Calculated properties

1. HgO2Zn [R-3m, rhombohedral]: r2SCAN shifted to the HSE06 gap calculated onset above band gap 0.74 eV, onset of direct absorption at 10 per μm 3.93 eV, direct absorption at 589 nm 0.00 per μm, efficiency of an ideal solar cell 0.5 μm thick by direct absorption 6.4 %
2. WS2/GeH heterobilayer: r2SCAN+rVV10 with HSE06 band edges electron barrier from the lower sheet into the upper -0.655 eV
3. Ag3SnF8 [C222]: DFT (r2SCAN) volume 17.8 Å³/atom
4. AlC2GaMn4 [P-6m2, hexagonal]: DFT (r2SCAN) resistivity times mean free path along worst axis 28.2 ×10⁻¹⁶ Ω m²
5. Hf4IrRu3 (100) surface [I4/mmm, tetragonal], 6.8 Å thick: DFT (r2SCAN) surface energy 2.27 J/m2
6. Fe6Si5V [Immm, orthorhombic]: DFT (r2SCAN) mean Bader basin volume (V) 8.5 Å³, mean Bader basin volume (Fe) 10.9 Å³, mean Bader basin volume (Si) 10.3 Å³
7. Al2GeS [I-42d, tetragonal]: DFT (r2SCAN) (remark: signs depend on the cell's orientation) second-harmonic coefficient (d14) -34.1 pm/V
8. ZrS3 [Cmcm], +1% uniaxial strain along [001]: rev-vdW-DF2 energy relative to the unstrained cell 0.836 meV/atom, uniaxial stress, positive in tension 1.348 GPa